First-principles data

r2SCAN with HSE06 band edges run on SrCuScS₃ in Cmcm, point defect Cu_Sr finished: (0/-1) acceptor level above the valence band = 0.03 eV, (0/-1) acceptor level below the conduction band = 1.86 eV
HSE06 run on KLiBaZnF₆ in F4̄3m finished: theoretical smallest direct gap = 8.29 eV, theoretical band gap including spin-orbit coupling = 8.28 eV
HSE06 run on Ti₃MoCuNi in I4/mmm, +1% isotropic strain within the (110) plane finished: mean density of states in a window of roughly ±0.4 eV centred on EF = 0.782 states/eV per atom, energy difference ΔE with respect to the unstrained lattice = 1.703 meV atom⁻¹, average in-plane stress (tensile positive) = 1.855 GPa
PET-MAD-S 1.6 (machine-learned potential) run on Fr2TaOCl5 in I4mm, (100) surface, 3.5 Å film finished: γ_surf = 0.19 J/m2
r2SCAN + spin-orbit coupling run on Ba₄O₃ in P4̄3m, mobile holes (h⁺) (remark: The undoped crystal's own electrons and holes change the coefficient by 10 μV/K or more up to 10¹⁸ per cm³ at 300 K, up to 10¹⁹ at 600 K and up to 10²⁰ at 900 K, and the second set's often at heavier doping and lower temperature too. Those values, of which some even have their sign reversed, hang on the gap, and on giving electrons and holes the same relaxation time. r2SCAN usually makes a gap too narrow. HSE06 gives these bands a gap of 0.46 eV) finished: 300 K Seebeck coefficient when doped to 1e+18 carriers per cubic centimeter = 517 μV/K, 300 K Seebeck coefficient when doped to 1e+19 carriers per cubic centimeter = 342 μV/K, 300 K Seebeck coefficient when doped to 1e+20 carriers per cubic centimeter = 161 μV/K, 300 K Seebeck coefficient when doped to 1e+21 carriers per cubic centimeter = 62 μV/K
r2SCAN run on Fe₃ZnAl₄ in P4/mmm finished: V/N = 13.1 Å3/atom
r2SCAN run on La₂SbSe in P4/mmm finished: mean density of states in a window of roughly ±0.4 eV centred on EF = 0.434 states/eV per atom
r2SCAN run on LaCuO₂ in P6₃/mmc finished: electron effective mass = 0.93 m0
r2SCAN+rVV10 run on CaAg₃Cl₆ in P1̄ finished: V/N = 24.5 Å3/atom
PBEsol run on DyIrSi₃ in I4mm, +2% [100] uniaxial strain, lateral dimensions fixed finished: mean density of states in a window of roughly ±0.2 eV centred on EF = 1.637 states/eV per atom, spin polarisation near the Fermi level = -84.15 %, highest spin moment of any atom = 4.657 Bohr magnetons, energy difference ΔE with respect to the unstrained lattice = 4.396 meV atom⁻¹, uniaxial tensile stress (negative in compression) = 4.052 GPa [experiment: unstrained DyIrSi3 (I4mm): ordered moment 8.7 μB (for Dy, average moment, incommensurate modulated structure, 161Dy Mossbauer)]
r2SCAN+D3(BJ)-ATM run on Cd₂SnO₄ in Pbam, neutral point defect Tiᵢ, vs. pure elements, 28 atoms/cell finished: defect formation enthalpy ΔHf = 1.99 eV
r2SCAN run on Ca₄Au in Fdd2 finished: partial DOS of Ca 3d states at EF per eV and Ca atom = 0.52, partial DOS of Au 5d states at EF per eV and Au atom = 0.022
r2SCAN run on Sr₃AgAl₃Ge₂ in P6̄2m finished: CIELAB lightness = 81, CIE a* = -1, b* = 5, chroma in the CIE L*a*b* colour space = 5
r2SCAN+U+rVV10 run on NiSnCl₆ in P3̄1c finished: electron DOS mass mde = 1.5 m0, NC (300 K) = 4.8e+19 per cm³, spacing of the two lowest conduction bands in the spin channel of the CBM = 0.14 eV, mh = 7.7 m0, density of states effective mass of holes = 14 m0, NV (300 K) = 1.3e+21 per cm³
r2SCAN run on TaVRhPt in Pmmm finished: average net Bader charge per Ta atom = 1.26 e, average net Bader charge per V atom = 1.04 e, average net Bader charge per Rh atom = -0.86 e, average net Bader charge per Pt atom = -1.44 e
HSE06 run on Rb₆TcP₄ in P6₃mc finished: theoretical band gap Eg = 0.00 eV
HSE06 run on Hf₁₀Ga₆N (112̄0) in P3̄1m, slab thickness = 7.9 Å finished: mean density of states in a window of roughly ±0.2 eV centred on EF = 0.611 states/eV per atom
r2SCAN+rVV10 run on Sr₂Ag₂USe₅ in C2/m finished: splitting between the top valence band and the next same-spin band = 0.28 eV
r2SCAN+U run on Sr₂V₃O₉ in Cc finished: max. atomic moment = 0.71 Bohr magnetons, magnetic polarization J = 0.00 T, ferromagnetic stabilization energy relative to the lowest competing magnetic order = -4 meV per magnetic atom
HSE06 run on In₂S in Cmcm, -4.5% isotropic strain within the (001) plane finished: lowest optical phonon frequency at Γ (imaginary shown as negative) = -62.41 cm⁻¹
r2SCAN run on HgRhF₆ in R3̄ (remark: has imaginary modes) finished: softest phonon mode frequency (negative if unstable) = -19 cm⁻¹, high-frequency edge of the phonon DOS = 639 cm⁻¹, highest LO phonon frequency at Γ = 635 cm⁻¹
PBEsol run on Ca₄AsSe₂Cl in I4/mmm finished: bulk modulus K = 46 GPa
r2SCAN run on cubic YOF (110) in F4̄3m, YOF termination above YOF, from the bulk band edges finished: E_vac − E_CBM = -0.46 eV
r2SCAN+rVV10 run on CeO₂ (111)/Ca₂SnO₄ (010) finished: work per unit area to separate the interface into two free surfaces = 1.43 J/m2, minimum interfacial distance = 2.08 Å, interface dipole = -0.891 eV
HSE06 run on Sr₃CaTi₄O₁₂ in C2 finished: theoretical band gap including spin-orbit coupling = 3.62 eV
OFR2 run on In₅GaSe₈ in I4̄ finished: mean density of states in a window of roughly ±0.4 eV centred on EF = 0.268 states/eV per atom
r2SCAN run on Rh₄Pt in Immm finished: shear modulus = 147 GPa, Young's modulus E = 376 GPa, ν = 0.28, volumetric mass density = 14.4 g cm⁻³, incompressibility K = 282 GPa, universal anisotropy = 0.25
HSE06 run on wolframite-type NiMoO₄ (001), slab thickness = 4.9 Å (remark: not the ground state) finished: E_vac − E_CBM = 4.61 eV
HISS run on Pd₂CuGa in P4/mmm, -0.8% isotropic strain within the (001) plane finished: V/N = 13.7 Å3/atom
HSE06 run on C₈H₇KO₂S in P2₁/c, point defect F_O, Wyckoff position 4e at (0.1, 0.06, 0.66) finished: (+1/0) donor level above the valence band = 1.58 eV, (+1/0) donor level below the conduction band = 2.73 eV
HSE06+D3 run on CdI2-type SnSe₂, [112̄0]–[0001] shear strain: +2.25% finished: lowest optical phonon frequency at Γ (imaginary shown as negative) = 117.8 cm⁻¹
r2SCAN + spin-orbit coupling run on Y4N2Se2S in C2/m finished: σ/τ at zero doping and T = 900 K = 0.00014 ×10¹⁸ per Ω m s